{"formula": "β-cristobalite silica", "sg": "I-42d, No. 122", "xc": "HSE", "calculated bandgap energy [eV]": 7.6, "lab value": "SiO2 (hexagonal, P3121): band gap = 8.9 eV (direct)"}
{"formula": "Zr-Ru-Fe-Sn compound ZrRuFeSn", "sg": "F-43m, No. 216", "xc": "rMS-RPBEl", "calculated bandgap energy [eV]": 0.4}
{"formula": "NaH3Si2O6", "sg": "Fdd2, No. 43", "xc": "HSE", "calculated bandgap energy [eV]": 7.0}
{"formula": "Zr-W compound Zr3W2", "sg": "I4/mmm, No. 139", "case": "+1.6% uniaxial strain along [001], other dimensions held", "xc": "HSE03", "calculated bandgap energy [eV]": 0.0}